{"compound": "AlCu₄Ag₂", "space_group": "#160", "method": "PET-OMat-S (machine-learned potential)", "unit cell volume (hexagonal axes, Z = 3) [Å³]": 298.0}
{"compound": "Cu₄Zr₃SiGe", "space_group": "#174", "method": "PET-OMAD-S (machine-learned potential)", "unit cell volume (Z = 1) [Å³]": 137.5, "volume per atom [Å³]": 15.28}
{"compound": "SrSbH", "space_group": "#1", "method": "PET-OMat-S (machine-learned potential)", "unit cell volume [Å³]": 155.7, "number of formula units Z": 2}
{"compound": "RuK₂F₆", "space_group": "#164", "method": "DFT (LDA)", "unit cell volume (Z = 1) [Å³]": 116.2, "volume per atom [Å³]": 12.92}